Calculated properties

compound; space group; method; EPC constant λ
LuRuH; P4/mmm; linear response in PBEsol; 0.19
LaNb3Pb; P4/nmm, #129; linear response in r2SCAN; 0.81
Mg2TlPb; Fm-3m, #225; linear response in PBEsol; 0.89
RaAgAu; Pmmm, #47; linear response in PBEsol; 0.23
PtCuSb; F-43m, #216; linear response in r2SCAN; 1.29